{"compound": "AuSe6Br2", "space_group": "#2", "method": "HSE06 hybrid DFT", "calculated band gap [eV]": 0.87}